Compound & Symmetry & System & Functional & Remark & Result \\
\hline
tetragonal Al2PdIr2MnTi2 & P-4m2 & (001) plane strained biaxially by +2.4% & DFT-PBEsol & doubtful & energy difference ΔE with respect to the unstrained lattice 11.01 meV per atom \\
cadmium germanium phosphide chalcopyrite & - & (001) plane strained biaxially by +4.5% & DFT (r2SCAN) & - & energy difference ΔE with respect to the unstrained lattice 24.56 meV per atom; ⟨σ_∥⟩ (tension positive) 3.707 GPa \\
monoclinic AlNaSe2 & C2 & uniaxial strain ε = +1.2% along [010] & DFT (r2SCAN) & - & energy difference ΔE with respect to the unstrained lattice 0.335 meV per atom; uniaxial stress (tension positive) 0.241 GPa \\
HgF2 & Pnma & +1% uniaxial strain along [100] & DFT (r2SCAN) & - & energy difference ΔE with respect to the unstrained lattice 0.268 meV per atom; uniaxial stress (tension positive) 0.656 GPa \\